Q: What does r²SCAN+SOC give for electron carriers in Ba2CdAs2 (space group Cmc2_1) (remark: The undoped crystal's own electrons and holes change the coefficient by 10 μV/K or more up to 10¹⁸ per cm³ at 900 K, and the second set's often at heavier doping and lower temperature too. Those values hang on the gap, and on giving electrons and holes the same relaxation time. r2SCAN usually makes a gap too narrow. HSE06 gives these bands a gap of 1.03 eV)?
A: The Seebeck coefficient at 600 K (doping 1e+18 per cm³) is -377 μV/K, the Seebeck coefficient at 600 K (doping 1e+19 per cm³) is -193 μV/K and the Seebeck coefficient at 600 K (doping 1e+20 per cm³) is -83 μV/K.